With PET-OMat-S (machine-learned potential), we obtain for MgRuPdIn (F$\bar{4}$3m, #216) (remark: without LO-TO splitting) a highest-frequency Γ mode without LO–TO splitting of 265 cm^-1.
Calculations on CaLaPtAu (Amm2) with r2SCAN meta-GGA yield an ω$_{p}$ of 3.99 eV, a root-mean-square Fermi velocity of 4.92 ×10⁵ m/s, a ρ$_{0}$ × λ of 16.2 ×10⁻¹⁶ Ω m², a smallest intraband plasma frequency of 3.24 eV, an ω$_{p}$,max of 4.40 eV and a resistivity–mean free path product along the best axis of 14.0 ×10⁻¹⁶ Ω m².